Calculations on rock-salt BaTe (Fm-3m) with LDA yield a unit cell volume (Z = 4) of 325.0 Å³.

Calculations on hexagonal iridium monoboride (IrB) (No. 187) with r2SCAN+SOC yield a unit cell volume (Z = 1) of 21.51 Å³ and a volume per atom of 10.76 Å³.

With MACE-MPA-0+D3(BJ) (machine-learned potential), we obtain for tetragonal Cs2HfBr5I (No. 107) a cell volume of 671.5 Å³, a number of formula units Z of 2 and a volume per atom of 37.30 Å³.

Calculations on cubic CsRbNb2N4 (No. 216) with PET-OMAD-S (machine-learned potential) yield a volume of the unit cell of 696.0 Å³ and a number of formula units Z of 4.